Computed values

r2SCAN with HSE06 band edges run on monoclinic Ag2Al2TeS3 (space group C2), Ag monovacancy (remark: further charges may be stable) finished: number of unpaired electrons in the 0 charge state = 1, number of unpaired electrons in the -1 charge state = 0.00
r2SCAN with HSE06 band edges run on ZnInGaO4 (space group R3m), Pb on In's site finished: number of unpaired electrons in the +1 charge state = 0.00, number of unpaired electrons in the 0 charge state = 1, number of unpaired electrons in the -1 charge state = 0.00
r2SCAN+rVV10 with HSE06 band edges run on tetragonal BaGaAlTe4 (space group P4/nbm), Te-on-Al antisite defect finished: number of unpaired electrons in the +1 charge state = 0.00, number of unpaired electrons in the 0 charge state = 1, number of unpaired electrons in the -1 charge state = 0.00
r2SCAN with HSE06 band edges run on cubic Ba2GaNbO6 (space group Fm-3m), vanadium dopant on a Nb site (remark: further charges may be stable) finished: number of unpaired electrons in the +2 charge state = 0.00, number of unpaired electrons in the 0 charge state = 0.00, number of unpaired electrons in the -1 charge state = 1, number of unpaired electrons in the -2 charge state = 2, number of unpaired electrons in the -3 charge state = 3
r2SCAN with HSE06 band edges run on schafarzikite-type ZnSb2O4, Li dopant on a Zn site (remark: further charges may be stable) finished: number of unpaired electrons in the 0 charge state = 1, number of unpaired electrons in the -1 charge state = 0.00
r2SCAN with HSE06 band edges run on M-YTaO4, Cl dopant on an O site, 8f site, fractional coordinates 0.16, 0.29, 0.66 (remark: further charges may be stable) finished: number of unpaired electrons in the +1 charge state = 0.00, number of unpaired electrons in the 0 charge state = 1, number of unpaired electrons in the -1 charge state = 0.00
r2SCAN with HSE06 band edges run on kesterite-type Cu2ZnSnS4, Zn monovacancy (remark: further charges may be stable) finished: number of unpaired electrons in the 0 charge state = 0.00, number of unpaired electrons in the -1 charge state = 1, number of unpaired electrons in the -2 charge state = 0.00
r2SCAN with HSE06 band edges run on monoclinic YScO2Se (space group P2_1/m), O monovacancy, Wyckoff 2e, x = 0.97, y = 0.25, z = 0.1 (remark: further charges may be stable) finished: number of unpaired electrons in the +2 charge state = 0.00, number of unpaired electrons in the +1 charge state = 1, number of unpaired electrons in the 0 charge state = 0.00
r2SCAN+rVV10 with HSE06 band edges run on rhombohedral Tl3SbS3 (space group R3m), As dopant on a S site (remark: further charges may be stable) finished: number of unpaired electrons in the +2 charge state = 1, number of unpaired electrons in the +1 charge state = 0.00, number of unpaired electrons in the -1 charge state = 0.00
r2SCAN with HSE06 band edges run on monoclinic Ba2Hf3O8 (space group C2/m), Ba self-interstitial finished: number of unpaired electrons in the +2 charge state = 0.00, number of unpaired electrons in the +1 charge state = 1
r2SCAN with HSE06 band edges run on scheelite-type RbIO4, interstitial Li atom (remark: further charges may be stable) finished: number of unpaired electrons in the +1 charge state = 0.00, number of unpaired electrons in the 0 charge state = 1
r2SCAN with HSE06 band edges run on hexagonal Ga(IO3)3 (space group P6_3), Zn dopant on a Ga site (remark: further charges may be stable) finished: number of unpaired electrons in the +3 charge state = 0.00, number of unpaired electrons in the +2 charge state = 1, number of unpaired electrons in the 0 charge state = 1, number of unpaired electrons in the -1 charge state = 0.00
r2SCAN with HSE06 band edges run on triclinic Hf3ZrO8 (space group P-1), Zr monovacancy (remark: further charges may be stable) finished: number of unpaired electrons in the +1 charge state = 1, number of unpaired electrons in the 0 charge state = 0.00, number of unpaired electrons in the -3 charge state = 1, number of unpaired electrons in the -4 charge state = 0.00
r2SCAN+rVV10 with HSE06 band edges run on Sr2AlGeP (space group P21/m), B on Ge's site finished: number of unpaired electrons in the 0 charge state = 1, number of unpaired electrons in the -1 charge state = 0.00
r2SCAN with HSE06 band edges run on orthorhombic BaGa4O7 (space group Pmn2_1), O self-interstitial (remark: further charges may be stable) finished: number of unpaired electrons in the +1 charge state = 1, number of unpaired electrons in the 0 charge state = 0.00, number of unpaired electrons in the -2 charge state = 0.00
r2SCAN with HSE06 band edges run on Cu2HgSiSe2S2 (space group Fmm2), Si vacancy finished: number of unpaired electrons in the +2 charge state = 0.00, number of unpaired electrons in the 0 charge state = 0.00, number of unpaired electrons in the -1 charge state = 1, number of unpaired electrons in the -2 charge state = 0.00, number of unpaired electrons in the -4 charge state = 0.00
r2SCAN with HSE06 band edges run on orthorhombic KCaF3 (space group Pnma), Ba dopant on a K site (remark: further charges may be stable) finished: number of unpaired electrons in the +1 charge state = 0.00, number of unpaired electrons in the 0 charge state = 1
r2SCAN with HSE06 band edges run on tetragonal CdZnS2 (space group P-4m2), Zn monovacancy (remark: further charges may be stable) finished: number of unpaired electrons in the +2 charge state = 0.00, number of unpaired electrons in the 0 charge state = 0.00, number of unpaired electrons in the -1 charge state = 1, number of unpaired electrons in the -2 charge state = 0.00
r2SCAN with HSE06 band edges run on rhombohedral Sr2Zr7O16 (space group R-3), Zr monovacancy, 18f site, fractional coordinates 0.0, 0.37, 0.89 finished: number of unpaired electrons in the -4 charge state = 0.00
r2SCAN+rVV10 with HSE06 band edges run on orthorhombic Ag3NbSe2S2 (space group Cmm2), Nb monovacancy finished: number of unpaired electrons in the +1 charge state = 0.00, number of unpaired electrons in the 0 charge state = 1, number of unpaired electrons in the -1 charge state = 0.00, number of unpaired electrons in the -2 charge state = 1, number of unpaired electrons in the -3 charge state = 0.00, number of unpaired electrons in the -4 charge state = 1
r2SCAN+rVV10 with HSE06 band edges run on orthorhombic BaZnSnS4 (space group Fdd2), Sn monovacancy, crystallographic site 16b, atomic coordinates (0.07, 0.38, 0.29) (remark: further charges may be stable) finished: number of unpaired electrons in the +2 charge state = 0.00, number of unpaired electrons in the 0 charge state = 0.00, number of unpaired electrons in the -2 charge state = 0.00, number of unpaired electrons in the -3 charge state = 1, number of unpaired electrons in the -4 charge state = 0.00
r2SCAN with HSE06 band edges run on orthorhombic CaSiN2, C dopant on a N site, Wyckoff site 8c, atomic coordinates 0.15, 0.72, 0.04 finished: number of unpaired electrons in the +1 charge state = 2, number of unpaired electrons in the 0 charge state = 1, number of unpaired electrons in the -1 charge state = 0.00
r2SCAN with HSE06 band edges run on Sr2CuO2Br (space group R-3m), Mg on Cu's site finished: number of unpaired electrons in the +1 charge state = 0.00, number of unpaired electrons in the 0 charge state = 1, number of unpaired electrons in the -1 charge state = 0.00
r2SCAN+rVV10 with HSE06 band edges run on orthorhombic SrAl2Se4 (space group Cccm), La dopant on a Sr site (remark: further charges may be stable) finished: number of unpaired electrons in the +1 charge state = 0.00, number of unpaired electrons in the 0 charge state = 1
r2SCAN with HSE06 band edges run on monoclinic Rb2SbB3O8 (space group P2_1/c), Be dopant on a B site, Wyckoff 4e, x = 0.1, y = 0.17, z = 0.71 finished: number of unpaired electrons in the +1 charge state = 0.00, number of unpaired electrons in the 0 charge state = 1, number of unpaired electrons in the -1 charge state = 0.00
r2SCAN with HSE06 band edges run on tetragonal AgBi4F13 (space group I-4), Bi self-interstitial (remark: further charges may be stable) finished: number of unpaired electrons in the +3 charge state = 0.00, number of unpaired electrons in the +2 charge state = 1, number of unpaired electrons in the +1 charge state = 0.00, number of unpaired electrons in the -3 charge state = 0.00
r2SCAN with HSE06 band edges run on monoclinic MgZn2(AsO4)2 (space group P2_1/c), Li dopant on a Zn site (remark: further charges may be stable) finished: number of unpaired electrons in the 0 charge state = 1, number of unpaired electrons in the -1 charge state = 0.00
r2SCAN+rVV10 with HSE06 band edges run on chalcopyrite CdSnAs2 (space group I-42d), As vacancy (remark: further charges may be stable) finished: number of unpaired electrons in the 0 charge state = 1
r2SCAN with HSE06 band edges run on Mg2TiO4 (space group P4122), O vacancy, site 8d at 0.03 0.26 0.75 (remark: further charges may be stable) finished: number of unpaired electrons in the +2 charge state = 0.00, number of unpaired electrons in the +1 charge state = 1, number of unpaired electrons in the 0 charge state = 0.00
r2SCAN with HSE06 band edges run on orthorhombic Pb5ZrTi4O15 (space group Cmm2), N dopant on an O site, 8f site, fractional coordinates 0.25, 0.35, 0.35 finished: number of unpaired electrons in the +2 charge state = 1, number of unpaired electrons in the +1 charge state = 0.00, number of unpaired electrons in the -1 charge state = 0.00
r2SCAN with HSE06 band edges run on orthorhombic Ca2ZnO3 (space group Cmc2_1), Li dopant on a Zn site finished: number of unpaired electrons in the +1 charge state = 0.00, number of unpaired electrons in the 0 charge state = 1, number of unpaired electrons in the -1 charge state = 0.00
r2SCAN with HSE06 band edges run on Cu2InAlS4 (space group I-42m), N on S's site (remark: further charges may be stable) finished: number of unpaired electrons in the 0 charge state = 1, number of unpaired electrons in the -1 charge state = 0.00